r2SCAN+U run on MnVSbO6 in Pbcn, at 300 K finished: κ_lat (a axis) = 7.5 W/(m K), κL along b = 4.2 W/(m K), κ_lat (c axis) = 11 W/(m K)
r2SCAN+U run on Fe1 K2 Li3 O4 in P21/c, calculated at 300 K finished: κ_lat (a axis) = 2.2 W/(m K), κL along b = 1.9 W/(m K), κ_lat (c axis) = 1.9 W/(m K)
r2SCAN+rVV10 run on KBr (potassium bromide) in Pm-3m, calculated at 300 K finished: phonon thermal conductivity (κph) = 1.5 W/(m K), isotopically pure lattice thermal conductivity = 1.5 W/(m K), lattice thermal conductivity including grain-boundary scattering (100 nm grains) = 1.3 W/(m K), thermal diffusivity due to phonons = 1.1 mm²/s, CV per unit volume = 1.34 MJ/(m³ K), heat-capacity-weighted phonon–phonon linewidth in per cent of frequency = 7.3; vs measured: KBr (Fm-3m): thermal conductivity = 3.8 W/(m K) (polycrystal, 273 K, pressed at 8000 atm)
r2SCAN+rVV10 run on Ba1 Pd1 S2 in Cmcm, calculated at 600 K finished: phonon thermal conductivity (κph) = 1.0 W/(m K), isotopically pure lattice thermal conductivity = 1.1 W/(m K), lattice thermal conductivity including grain-boundary scattering (100 nm grains) = 0.91 W/(m K), thermal diffusivity due to phonons = 0.65 mm²/s, CV per unit volume = 1.61 MJ/(m³ K), heat-capacity-weighted phonon–phonon linewidth in per cent of frequency = 5.6
r2SCAN meta-GGA run on Be1 Mg1 O4 Zn2 in I-42m, calculated at 300 K finished: phonon thermal conductivity (κph) = 29 W/(m K), isotopically pure lattice thermal conductivity = 31 W/(m K), lattice thermal conductivity including grain-boundary scattering (100 nm grains) = 15 W/(m K), thermal diffusivity due to phonons = 10 mm²/s, CV per unit volume = 2.87 MJ/(m³ K), heat-capacity-weighted phonon–phonon linewidth in per cent of frequency = 0.72
r2SCAN meta-GGA run on SrSb2O6 in P63/mcm, at 300 K finished: κ_lat (a axis) = 14 W/(m K), κL along b = 14 W/(m K), κ_lat (c axis) = 5.6 W/(m K)
r2SCAN meta-GGA run on Bi1 Cd1 Cl1 S2 in Pnma, calculated at 300 K finished: phonon thermal conductivity (κph) = 1.1 W/(m K), isotopically pure lattice thermal conductivity = 1.1 W/(m K), lattice thermal conductivity including grain-boundary scattering (100 nm grains) = 0.92 W/(m K), thermal diffusivity due to phonons = 0.70 mm²/s, CV per unit volume = 1.62 MJ/(m³ K), heat-capacity-weighted phonon–phonon linewidth in per cent of frequency = 5.1
r2SCAN meta-GGA run on Mg1 O4 Te1 in P2/c, calculated at 600 K finished: κ_lat (a axis) = 5.5 W/(m K), κL along b = 4.9 W/(m K), κ_lat (c axis) = 7.3 W/(m K)
r2SCAN+U run on Mg1 Ni1 O2 in I41/amd, calculated at 600 K finished: phonon thermal conductivity (κph) = 16 W/(m K), isotopically pure lattice thermal conductivity = 16 W/(m K), lattice thermal conductivity including grain-boundary scattering (100 nm grains) = 7.7 W/(m K), thermal diffusivity due to phonons = 3.8 mm²/s, CV per unit volume = 4.21 MJ/(m³ K), heat-capacity-weighted phonon–phonon linewidth in per cent of frequency = 2.6
r2SCAN meta-GGA run on Ba3 Cu1 O6 Pt1 in C2/c, calculated at 300 K finished: κ_lat (a axis) = 5.2 W/(m K), κL along b = 3.5 W/(m K), κ_lat (c axis) = 5.3 W/(m K)
r2SCAN meta-GGA run on SrAlTaO5 in C2/c, at 600 K finished: κ_lat (a axis) = 2.6 W/(m K), κL along b = 1.8 W/(m K), κ_lat (c axis) = 2.6 W/(m K)
r2SCAN+U run on Co5 O15 Sr6 in C2, calculated at 300 K finished: phonon thermal conductivity (κph) = 2.7 W/(m K), isotopically pure lattice thermal conductivity = 2.7 W/(m K), lattice thermal conductivity including grain-boundary scattering (100 nm grains) = 2.4 W/(m K), thermal diffusivity due to phonons = 1.0 mm²/s, CV per unit volume = 2.58 MJ/(m³ K), heat-capacity-weighted phonon–phonon linewidth in per cent of frequency = 2.8
r2SCAN meta-GGA run on Cu3 O6 Sc1 in Cmmm, calculated at 300 K finished: phonon thermal conductivity (κph) = 11 W/(m K), isotopically pure lattice thermal conductivity = 11 W/(m K), lattice thermal conductivity including grain-boundary scattering (100 nm grains) = 5.7 W/(m K), thermal diffusivity due to phonons = 3.6 mm²/s, CV per unit volume = 3.10 MJ/(m³ K), heat-capacity-weighted phonon–phonon linewidth in per cent of frequency = 3.9
r2SCAN+rVV10 run on As2 P1 in C2/m, calculated at 600 K finished: κ_lat (a axis) = 1.4 W/(m K), κL along b = 12 W/(m K), κ_lat (c axis) = 1.7 W/(m K)
r2SCAN+U run on Cr1 O6 Sm1 Te1 in P-31c, calculated at 300 K finished: phonon thermal conductivity (κph) = 9.1 W/(m K), isotopically pure lattice thermal conductivity = 9.3 W/(m K), lattice thermal conductivity including grain-boundary scattering (100 nm grains) = 6.2 W/(m K), thermal diffusivity due to phonons = 3.8 mm²/s, CV per unit volume = 2.39 MJ/(m³ K), heat-capacity-weighted phonon–phonon linewidth in per cent of frequency = 0.87
r2SCAN meta-GGA run on Ag1 Al1 Mg2 S4 in I-42m, calculated at 300 K finished: phonon thermal conductivity (κph) = 3.6 W/(m K), isotopically pure lattice thermal conductivity = 3.6 W/(m K), lattice thermal conductivity including grain-boundary scattering (100 nm grains) = 2.3 W/(m K), thermal diffusivity due to phonons = 2.2 mm²/s, CV per unit volume = 1.65 MJ/(m³ K), heat-capacity-weighted phonon–phonon linewidth in per cent of frequency = 2.2
r2SCAN meta-GGA run on Y3MgAlS7 in P63, at 300 K finished: phonon thermal conductivity (κph) = 2.0 W/(m K), isotopically pure lattice thermal conductivity = 2.0 W/(m K), lattice thermal conductivity including grain-boundary scattering (100 nm grains) = 1.4 W/(m K), thermal diffusivity due to phonons = 1.1 mm²/s, CV per unit volume = 1.77 MJ/(m³ K), heat-capacity-weighted phonon–phonon linewidth in per cent of frequency = 1.9
r2SCAN meta-GGA run on K2SbB3O8 in P21/c, at 600 K finished: κ_lat (a axis) = 1.1 W/(m K), κL along b = 0.86 W/(m K), κ_lat (c axis) = 0.76 W/(m K)
r2SCAN meta-GGA run on Cr3 Cu2 Ge1 S8 in R-3m, calculated at 600 K (remark: metallic, and in good metals electrons carry most of the heat; the lattice part leaves out scattering by electrons, so may be too high) finished: phonon thermal conductivity (κph) = 5.9 W/(m K), isotopically pure lattice thermal conductivity = 6.0 W/(m K), lattice thermal conductivity including grain-boundary scattering (100 nm grains) = 3.2 W/(m K), thermal diffusivity due to phonons = 2.5 mm²/s, CV per unit volume = 2.33 MJ/(m³ K), heat-capacity-weighted phonon–phonon linewidth in per cent of frequency = 2.8
r2SCAN meta-GGA run on NdGa3(BO3)4 (neodymium gallium borate) in R32, calculated at 600 K finished: κ_lat (a axis) = 2.7 W/(m K), κL along b = 2.7 W/(m K), κ_lat (c axis) = 2.7 W/(m K)
r2SCAN meta-GGA run on K1 P1 Zn1 in P63/mmc, calculated at 300 K finished: κ_lat (a axis) = 8.3 W/(m K), κL along b = 8.3 W/(m K), κ_lat (c axis) = 2.6 W/(m K)
r2SCAN meta-GGA run on EuAl3(BO3)4 (europium aluminium borate) in C2, calculated at 600 K finished: phonon thermal conductivity (κph) = 3.2 W/(m K), isotopically pure lattice thermal conductivity = 3.2 W/(m K), lattice thermal conductivity including grain-boundary scattering (100 nm grains) = 3.0 W/(m K), thermal diffusivity due to phonons = 0.84 mm²/s, CV per unit volume = 3.78 MJ/(m³ K), heat-capacity-weighted phonon–phonon linewidth in per cent of frequency = 3.0
r2SCAN meta-GGA run on Al1 I1 O6 Sr1 in P-31c, calculated at 300 K finished: phonon thermal conductivity (κph) = 8.7 W/(m K), isotopically pure lattice thermal conductivity = 8.8 W/(m K), lattice thermal conductivity including grain-boundary scattering (100 nm grains) = 5.9 W/(m K), thermal diffusivity due to phonons = 3.9 mm²/s, CV per unit volume = 2.22 MJ/(m³ K), heat-capacity-weighted phonon–phonon linewidth in per cent of frequency = 1.0
r2SCAN+rVV10 run on MgCdSeS in P3m1, at 300 K finished: κ_lat (a axis) = 10 W/(m K), κL along b = 10 W/(m K), κ_lat (c axis) = 6.9 W/(m K)